Crystal & Symmetry & System & Theory & Remark & Result \\
\hline
Ag4(SeO4)I2 & Pna21 & - & r²SCAN shifted to the HSE06 gap & - & calculated onset–gap separation (E$_{onset}$ − E$_{gap}$) 0.73 eV; optical absorption edge at 10 μm⁻¹ (direct transitions only) 3.77 eV; α at 589 nm (direct transitions only) 0.00 per μm; ideal solar cell efficiency for a 0.5 μm thick absorber with direct absorption only 7.5 % \\
tetragonal RbMnP & P4/nmm & - & r²SCAN+rVV10 & - & ⟨q$_{Bader}$⟩(Rb) 0.71 e; ⟨q$_{Bader}$⟩(Mn) 0.86 e; ⟨q$_{Bader}$⟩(P) -1.57 e \\
monoclinic YAl$_7$N$_8$ & Cm & Mn dopant on an Y site & r²SCAN with HSE06 band edges & Its formation energy is below zero at every Fermi level, so either the crystal takes up this defect in bulk, or a competing phase that would limit it isn't listed & zero-phonon line for hole capture in charge state -1 2.55 eV; Franck–Condon shift for hole capture at charge -1 0.70 eV; mean energy of the phonons coupled to hole capture by a centre of charge -1 75 meV; lower bound on the HR factor for hole capture at charge -1 9.3; classical activation energy for non-radiative capture of a hole by the defect with charge -1 1.22 eV; emission maximum assuming radiative hole capture by a center of charge -1 1.85 eV \\
CaZnO2 & Pna21 & interstitial O, in the growth that favours it most & r²SCAN with HSE06 band edges & - & formation energy ΔE$_f$ with the Fermi level at the center of the bandgap 2.08 eV \\
monoclinic Li$_2$Cu$_2$NpTe$_4$ & C2/m & - & r²SCAN+rVV10 & - & occupied Te 5s band centre relative to E$_F$ -11.06 eV; Te 5p orbital occupancy per atom 4.6; occupied Te 5p band centre relative to E$_F$ -2.61 eV \\
tetragonal YAc(AsO$_4$)$_2$ & I$\bar{4}$ & - & r²SCAN & - & energy above hull (E$_{hull}$) 56 meV per atom; E$_{coh}$ 5.59 eV/atom; ρ 6.32 g/cm3; DFT+SOC formation energy -2.577 eV/atom \\
rhombohedral CrTi$_2$MoN$_4$ & R3m & - & MACE-MPA-0 (machine-learned potential) & - & bulk modulus 260 GPa \\
orthorhombic Ti$_3$Pd$_3$GeSi$_2$ & Imm2 & - & SevenNet-0 (machine-learned potential) & - & lowest Γ-point phonon frequency excluding acoustic modes (imaginary reported as negative) 49.53 cm⁻¹ \\